Computed values

the junction between β-Ga2O3 and β-Al0.5In0.25Ga1.25O3 on β-Al0.25Ga1.75O3(010) was studied in a dielectric-dependent hybrid + spin-orbit coupling (remark: this method failed a lab check: barrier for holes), where its E_v(β-Ga2O3) - E_v(β-Al0.5In0.25Ga1.25O3) equals -0.130 eV.

Within HSE06 + spin-orbit coupling, Al0.1875Ga0.8125N/In0.1875Al0.0625Ga0.75N on Al0.1875Ga0.8125N(0001) (remark: this method failed a lab check: barrier for holes) is found to have an E_v(Al0.1875Ga0.8125N) - E_v(In0.1875Al0.0625Ga0.75N) of -0.297 eV.

Within a dielectric-dependent hybrid + spin-orbit coupling, SrZr0.5Sn0.5O3/PbSnO3 on PbSnO3(001) is found to have an E_v(SrZr0.5Sn0.5O3) - E_v(PbSnO3) of -1.218 eV, a calculated band gap E_g of SrZr0.5Sn0.5O3 of 6.728 eV and a calculated band gap E_g of PbSnO3 of 3.003 eV.

Within a dielectric-dependent hybrid + spin-orbit coupling, β-In0.25Ga1.75O3/β-Al0.75Ga1.25O3 on β-Ga2O3(−201) (remark: this method failed a lab check: barrier for holes) is found to have an E_v(β-In0.25Ga1.75O3) - E_v(β-Al0.75Ga1.25O3) of 0.243 eV.

Within a dielectric-dependent hybrid + spin-orbit coupling, the junction between PbHfO3 and PbZr0.75Hf0.25O3 on SrZr0.75Ti0.25O3(001) is found to have an E_v(PbHfO3) - E_v(PbZr0.75Hf0.25O3) of -0.0340 eV, a calculated band gap E_g of PbHfO3 of 3.50 eV and a calculated band gap E_g of PbZr0.75Hf0.25O3 of 3.44 eV.

the junction between Ge and Si0.5625Ge0.3125Sn0.125 on Ge(001) was studied in HSE06 + spin-orbit coupling, where its E_v(Ge) - E_v(Si0.5625Ge0.3125Sn0.125) equals 0.283 eV, its calculated band gap E_g of Ge equals 0.716 eV and its calculated band gap E_g of Si0.5625Ge0.3125Sn0.125 equals 0.767 eV.

Within a dielectric-dependent hybrid + spin-orbit coupling, the junction between SrZr0.25Ti0.75O3 and AgNb0.5Sb0.5O3 on AgNb0.5Sb0.5O3(001) is found to have an E_v(SrZr0.25Ti0.75O3) - E_v(AgNb0.5Sb0.5O3) of -0.479 eV, a calculated band gap E_g of SrZr0.25Ti0.75O3 of 3.718 eV and a calculated band gap E_g of AgNb0.5Sb0.5O3 of 3.405 eV.

the junction between β-Al1.5In0.5O3 and β-Al0.5Ga1.5O3 on β-Al0.75Ga1.25O3(001) was studied in a dielectric-dependent hybrid + spin-orbit coupling (remark: this method failed a lab check: barrier for holes), where its E_v(β-Al1.5In0.5O3) - E_v(β-Al0.5Ga1.5O3) equals -0.175 eV.

Within HSE06 + spin-orbit coupling, the junction between Hg0.1875Zn0.8125S0.375Te0.625 and InP on InP(110) is found to have an E_v(Hg0.1875Zn0.8125S0.375Te0.625) - E_v(InP) of 0.183 eV, a calculated band gap E_g of Hg0.1875Zn0.8125S0.375Te0.625 of 1.427 eV and a calculated band gap E_g of InP of 1.384 eV.

In0.9375Al0.0625As0.875Sb0.125/In0.6875Al0.0625Ga0.25As0.6875Sb0.3125 on GaSb(001) was studied in HSE06 + spin-orbit coupling, where its E_v(In0.9375Al0.0625As0.875Sb0.125) - E_v(In0.6875Al0.0625Ga0.25As0.6875Sb0.3125) equals -0.134 eV and its calculated band gap E_g of In0.9375Al0.0625As0.875Sb0.125 equals 0.250 eV.

Within HSE06 + spin-orbit coupling, the junction between MgSe0.8125Te0.1875 and AlAs0.6875Sb0.3125 on InP(110) is found to have an E_v(MgSe0.8125Te0.1875) - E_v(AlAs0.6875Sb0.3125) of -1.370 eV, a calculated band gap E_g of MgSe0.8125Te0.1875 of 2.955 eV and a calculated band gap E_g of AlAs0.6875Sb0.3125 of 1.586 eV.

Within HSE06 + spin-orbit coupling, the junction between In0.4375Al0.5625P and AlAs0.6875P0.3125 on GaAs(001) is found to have an E_v(In0.4375Al0.5625P) - E_v(AlAs0.6875P0.3125) of -0.157 eV, a calculated band gap E_g of In0.4375Al0.5625P of 2.177 eV and a calculated band gap E_g of AlAs0.6875P0.3125 of 1.930 eV.